Formula, Symmetry, Theory, Mass per unit volume [g cm⁻³], Decomposition energy ΔE_d (compound minus competing phases) [meV atom⁻¹], E_coh [eV atom⁻¹]
tetragonal Br6 Ra1 Th1, P4₂/mcm, r²SCAN+rVV10, 4.96, 99, 4.19